AsP (C2/m, no. 12)
functional: r2SCAN+rVV10
volume: 19 Å³/atom

K$_2$Pb$_2$S$_6$U (C2/m, no. 12)
functional: r2SCAN+rVV10
hole mass (along b): 0.63 m_e
hole mass (along a): 0.76 m_e
hole mass (normal to the ab plane): 13 m_e

AsHf$_4$Ni (I422, no. 97)
functional: DFT (r2SCAN)
interband ε2 (0.5 eV): 72
interband ε2 (0.75 eV): 63
interband ε2 (1 eV): 45
interband ε2 (1.25 eV): 37
interband ε2 (1.5 eV): 23
interband ε2 (2 eV): 17

ordered Mg$_{0.8}$Zn$_{0.2}$Se (R3m, no. 160), P = 6 GPa
functional: HISS
volume: 23 Å³/atom

ordered W$_{0.5}$Mo$_{0.5}$Ru$_3$ (P-6m2, no. 187)
functional: DFT (r2SCAN)
states at the Fermi level: 0.99 per eV per atom

BeSiN$_2$ (010) (Pna2$_1$) with an Al$_2$O$_3$ (01-12) (R-3c) overlayer
functional: r2SCAN+rVV10
work of separation: 3.45 J/m²
shortest distance across: 1.68 Å
interface dipole: -1.15 eV

Pd3Cu2 (P4/mmm), (101) surface, 10.8 Å film
functional: HSEsol
work function: 4.9 eV

Ba$_4$O$_{12}$Pu$_3$Sc (C2/m, no. 12)
functional: r2SCAN+U
volume: 16 Å³/atom

Co$_7$Cu$_5$ (P3m1, no. 156)
functional: DFT (PBEsol)
lattice constant a: 2.465 Å
lattice constant c: 24.53 Å
density: 9.392 g/cm³
mean distance to the nearest neighbour: 2.442 Å

Au$_2$BaGaSi (P4/nmm, no. 129), neutral Si-site vacancy, 30 atoms per supercell, pure elements as reference
functional: DFT (r2SCAN)
formation energy: 0.2 eV

Ag$_2$Ge$_2$Sr (I4/mmm, no. 139)
functional: DFT (r2SCAN)
states at the Fermi level: 0.29 per eV per atom

As$_2$CaPd (Cmcm, no. 63)
functional: DFT (r2SCAN)
colour CIELAB (L*): 76
colour CIELAB (a*): 3
colour CIELAB (b*): 12
colour CIELAB (C*): 12

Al$_3$V$_2$ (C2/m, no. 12), under uniaxial strain of -2% in the [001] direction
functional: PET-OMAD-S (machine-learned potential)
volume: 14 Å³/atom

Au$_3$Pd$_4$Sn$_2$ (C2/m, no. 12)
functional: DFT (r2SCAN)
field gradient Vzz (Sn): 8.68 ×10²¹ V/m²
field gradient's asymmetry (Sn): 0.65

manganese pyroantimonate (Mn$_2$Sb$_2$O$_7$) (P3$_1$21, no. 152)
functional: r2SCAN+U
electron density of states mass: 0.19 m_e
effective density of conduction states at 300 K: 2.1e+18 per cm³
distance to the next conduction band of its spin: 0.64 eV
distance to the conduction bottom of the other spin: 0.08 eV
hole mass: 4.6 m_e
hole density of states mass: 4.5 m_e

Bi$_2$CuKS$_4$ (Cmc2$_1$, no. 36), (110) face, top layer S, then K, from the bulk band edges
functional: hybrid DFT (HSE06)
surface electron affinity: 3.7 eV

CdCo$_4$Sc (F-43m, no. 216), (111) face
functional: DFT (r2SCAN)
surface energy: 1.9 J/m2

Hg3S2Se (P63mc)
functional: hybrid DFT (HSE06)
formation energy: -0.2 eV/atom

BiCs$_5$F$_2$ (Cmcm, no. 63)
functional: r2SCAN+rVV10
mean Bader charge (Cs): 0.72 e
mean Bader charge (Bi): -1.83 e
mean Bader charge (F): -0.89 e

Br$_2$Hg$_3$Se$_2$ (C2/m, no. 12)
functional: DFT (PBE)
formation energy: -0.4 eV/atom

BiIn$_2$MnSe$_6$ (C2/c, no. 15)
functional: r2SCAN+rVV10
elastic constant (C11): 71.9 GPa
elastic constant (C12): 32.6 GPa
elastic constant (C13): 33.2 GPa
elastic constant (C22): 74.9 GPa
elastic constant (C23): 42.4 GPa
elastic constant (C33): 83.0 GPa

NpRb$_2$Se$_3$ (C2/m, no. 12)
functional: r2SCAN+rVV10 shifted to the HSE06 gap
calculated onset above band gap: 0.16 eV
onset of direct absorption at 10 per μm: 2.81 eV
direct absorption at 589 nm: 0.00 per μm
efficiency of an ideal solar cell 0.5 μm thick by direct absorption: 14.4 %

MoO$_6$Sr$_3$ (R-3, no. 148)
functional: hybrid DFT (HSE06)
calculated least direct gap: 3.92 eV

AuC$_{12}$F$_8$N$_5$O$_3$ (C2, no. 5)
functional: rVV10
bulk modulus: 7 GPa